First-principles data

With r2SCAN meta-GGA, we obtain for Ca5Si2N6 (space group C2/m) (at 300 K) a 50% thermal conductivity accumulation frequency of 115 cm^-1 and a 90% thermal conductivity accumulation frequency of 375 cm^-1.

Calculations on Zn3B7O13F boracite (at T = 600 K) with r2SCAN meta-GGA yield a 50% thermal conductivity accumulation frequency of 75 cm^-1 and a 90% thermal conductivity accumulation frequency of 527 cm^-1.

With r2SCAN meta-GGA, we obtain for La3AgSiSe7 (space group P63) (at 600 K) a 50% thermal conductivity accumulation frequency of 33 cm^-1 and a 90% thermal conductivity accumulation frequency of 76 cm^-1.

With r2SCAN meta-GGA, we obtain for Ca2V2O7 (space group P-1) (at T = 600 K) a 50% thermal conductivity accumulation frequency of 66 cm^-1 and a 90% thermal conductivity accumulation frequency of 415 cm^-1.